We ran r2SCAN shifted to the HSE06 gap on Y2ZrS5 [Pnma] and found that its refractive index at 589 nm for light polarized along a is 3.01, its refractive index n along [010] at λ = 589 nm is 3.11 and its refractive index for 589 nm light polarised parallel to the c-axis is 3.01.
We ran r2SCAN+rVV10 shifted to the HSE06 gap on CsSrPuCl6 [P-31c] and found that its ordinary index no at 589 nm (E ⊥ c) is 1.58 and its refractive index for 589 nm light polarised parallel to the c-axis is 1.56.
We ran r2SCAN+U+rVV10 shifted to the HSE06 gap on Fr2VBr6 [I4/mmm] and found that its ordinary index no at 589 nm (E ⊥ c) is 2.91 and its refractive index for 589 nm light polarised parallel to the c-axis is 2.78.
When NaCa2PuF8 [I4/mmm] is calculated with r2SCAN shifted to the HSE06 gap, the ordinary index no at 589 nm (E ⊥ c) is 1.49 and the refractive index for 589 nm light polarised parallel to the c-axis is 1.50.
We ran r2SCAN+rVV10 shifted to the HSE06 gap on C6H19N4O7P [P21] and found that its principal refractive index at 589 nm (axis inclined 24° to c) is 1.54, its refractive index n along [010] at λ = 589 nm is 1.60 and its RI at 589 nm (vibration direction 31° from a) is 1.64.
We ran r2SCAN shifted to the HSE06 gap on Sr3Al2N4 [C2/c] and found that its refractive index at 589 nm nearly normal to the ab plane is 2.26, its refractive index n along [010] at λ = 589 nm is 2.30 and its RI at 589 nm (vibration direction 5° from a) is 2.33.
We ran r2SCAN shifted to the HSE06 gap on AcHSe [P63/mmc] and found that its ordinary index no at 589 nm (E ⊥ c) is 2.61 and its refractive index for 589 nm light polarised parallel to the c-axis is 2.60.
We ran r2SCAN+U shifted to the HSE06 gap on Y2NiMnO6 [P21/c] and found that its principal refractive index at 589 nm (axis inclined 17° to c) is 2.38, its RI at 589 nm (vibration direction 18° from a) is 2.41 and its refractive index n along [010] at λ = 589 nm is 2.44.
We ran r2SCAN shifted to the HSE06 gap on Cu2InBS4 [I-4] and found that its ordinary index no at 589 nm (E ⊥ c) is 2.85 and its refractive index for 589 nm light polarised parallel to the c-axis is 2.88.
When LiV(HPO4)(PO4) [P21] is calculated with r2SCAN+U shifted to the HSE06 gap, the principal refractive index at 589 nm (axis inclined 14° to c) is 1.82, the refractive index n along [010] at λ = 589 nm is 1.86 and the RI at 589 nm (vibration direction 29° from a) is 2.04.
We ran r2SCAN shifted to the HSE06 gap on Tm2Si2O7 [P-1] and found that its principal refractive index at 589 nm (axis inclined 36° to c) is 1.77, its index of refraction at 17° to the b-axis for a wavelength of 589 nm is 1.78 and its RI at 589 nm (vibration direction 39° from a) is 1.80.
When LaInS2 [R3m] is calculated with r2SCAN+rVV10 shifted to the HSE06 gap, the ordinary index no at 589 nm (E ⊥ c) is 3.01 and the refractive index for 589 nm light polarised parallel to the c-axis is 3.25.
When BaCeAgSe2S [Cmcm] is calculated with r2SCAN+rVV10 shifted to the HSE06 gap, the refractive index at 589 nm for light polarized along a is 2.50, the refractive index n along [010] at λ = 589 nm is 2.43 and the refractive index for 589 nm light polarised parallel to the c-axis is 2.46.
When Sr4ScRh2O9 [P321] is calculated with r2SCAN shifted to the HSE06 gap, the ordinary index no at 589 nm (E ⊥ c) is 2.08 and the refractive index for 589 nm light polarised parallel to the c-axis is 1.71.
We ran r2SCAN+rVV10 shifted to the HSE06 gap on SrErInBr6 [P-31c] and found that its ordinary index no at 589 nm (E ⊥ c) is 1.96 and its refractive index for 589 nm light polarised parallel to the c-axis is 1.94.
When LiBeP [P4/nmm] is calculated with r2SCAN shifted to the HSE06 gap, the ordinary index no at 589 nm (E ⊥ c) is 3.06 and the refractive index for 589 nm light polarised parallel to the c-axis is 2.90.
We ran r2SCAN+rVV10 shifted to the HSE06 gap on BaTe [P63/mmc] and found that its ordinary index no at 589 nm (E ⊥ c) is 2.50 and its refractive index for 589 nm light polarised parallel to the c-axis is 2.53. Measurements on BaTe (Fm-3m) find a refractive index of 2.44 (at 589 nm). Measurements on BaTe (cubic, Fm-3m) find a refractive index of 2.44 (at 589 nm, 298 K).
We ran r2SCAN shifted to the HSE06 gap on NaCaPO4 [Cmcm] and found that its refractive index at 589 nm for light polarized along a is 1.60, its refractive index n along [010] at λ = 589 nm is 1.62 and its refractive index for 589 nm light polarised parallel to the c-axis is 1.61.
When Li2CdUS4 [P2/m] is calculated with r2SCAN shifted to the HSE06 gap, the principal refractive index at 589 nm (axis inclined 36° to c) is 2.35, the RI at 589 nm (vibration direction 17° from a) is 2.50 and the refractive index n along [010] at λ = 589 nm is 2.70.
When Sr3Ag2Sc2O5S2 [I4/mmm] is calculated with r2SCAN shifted to the HSE06 gap, the ordinary index no at 589 nm (E ⊥ c) is 2.31 and the refractive index for 589 nm light polarised parallel to the c-axis is 2.35.
When CuCdCl4 [C2/c] is calculated with r2SCAN+rVV10 shifted to the HSE06 gap, the RI at 589 nm (vibration direction 61° from a) is 1.91, the refractive index n along [010] at λ = 589 nm is 1.92 and the principal refractive index at 589 nm (axis inclined 20° to c) is 2.03.
When FeF4 [P21/c] is calculated with r2SCAN+U+rVV10 shifted to the HSE06 gap, the principal refractive index at 589 nm (axis inclined 5° to c) is 1.80, the refractive index n along [010] at λ = 589 nm is 1.86 and the refractive index at 589 nm nearly normal to the bc plane is 2.13.
When YBi(AsO4)2 [I-4m2] is calculated with r2SCAN shifted to the HSE06 gap + spin-orbit coupling, the ordinary index no at 589 nm (E ⊥ c) is 1.99 and the refractive index for 589 nm light polarised parallel to the c-axis is 2.05.
When C16H20CoN14 [P-1] is calculated with r2SCAN+rVV10 shifted to the HSE06 gap, the index of refraction at 46° to the b-axis for a wavelength of 589 nm is 1.59, the index of refraction at 44° to the b-axis for a wavelength of 589 nm is 1.68 and the principal refractive index at 589 nm (axis inclined 21° to c) is 2.01.
When Ba3Bi4 [Fdd2] is calculated with r2SCAN+rVV10 shifted to the HSE06 gap, the refractive index at 589 nm for light polarized along a is 3.09, the refractive index n along [010] at λ = 589 nm is 3.52 and the refractive index for 589 nm light polarised parallel to the c-axis is 3.36.
When RbFeAs2O7 [P-1] is calculated with r2SCAN+U shifted to the HSE06 gap, the principal refractive index at 589 nm (axis inclined 36° to c) is 1.78, the RI at 589 nm (vibration direction 40° from a) is 1.80 and the index of refraction at 30° to the b-axis for a wavelength of 589 nm is 1.83.
We ran r2SCAN+U shifted to the HSE06 gap on CaWF6 [R-3] and found that its ordinary index no at 589 nm (E ⊥ c) is 1.51 and its refractive index for 589 nm light polarised parallel to the c-axis is 1.53.
We ran r2SCAN+rVV10 shifted to the HSE06 gap on BaLaInSe4 [P21/m] and found that its principal refractive index at 589 nm (axis inclined 45° to c) is 2.68, its refractive index n along [010] at λ = 589 nm is 2.72 and its RI at 589 nm (vibration direction 27° from a) is 2.73.
We ran r2SCAN shifted to the HSE06 gap on Na3Er(PO4)2 [C2/m] and found that its principal refractive index at 589 nm (axis inclined 19° to c) is 1.60, its refractive index n along [010] at λ = 589 nm is 1.61 and its RI at 589 nm (vibration direction 19° from a) is 1.62.
We ran r2SCAN+rVV10 shifted to the HSE06 gap on CsK2CaBr5 [Immm] and found that its refractive index at 589 nm for light polarized along a is 1.69, its refractive index n along [010] at λ = 589 nm is 1.67 and its refractive index for 589 nm light polarised parallel to the c-axis is 1.68.
When AgCuPdF6 [P42nm] is calculated with r2SCAN shifted to the HSE06 gap, the ordinary index no at 589 nm (E ⊥ c) is 1.39 and the refractive index for 589 nm light polarised parallel to the c-axis is 1.49.
When Li4TaNb3O12 [R3] is calculated with r2SCAN shifted to the HSE06 gap, the ordinary index no at 589 nm (E ⊥ c) is 2.24 and the refractive index for 589 nm light polarised parallel to the c-axis is 2.15.